Crystal; Symmetry; Functional; Energy above hull (E_hull) [meV per atom]; Cohesive energy (E_coh) [eV atom⁻¹]; D(EF) [per eV per atom]; Unrenormalized Sommerfeld coefficient γ0 [mJ/(mol K²)]; Density [g/cm^3]; Heat of formation with spin-orbit effects included [eV atom⁻¹]
Pd3IrSe8; R-3m; r²SCAN+rVV10; 50; 3.84; 0.35; 9.8; 7.34; -0.298